Calculated properties

* tetragonal In3P2As (space group #119): SevenNet-l3i5 (machine-learned potential) cell volume 329.5 Å³, number of formula units Z 2
* rhombohedral Al3Cu3Ru (space group #160): MACE-MPA-0 (machine-learned potential) unit-cell volume (hexagonal axes, Z = 3) 290.0 Å³, volume per atom 13.81 Å³
* monoclinic NiCoGeSi (space group #6): PET-OMat-S (machine-learned potential) conventional cell volume 101.7 Å³, number of atoms in the cell 8
* Ga3Ni2 (space group P-3m1): MACE-MPA-0 (machine-learned potential) unit-cell volume (Z = 1) 70.89 Å³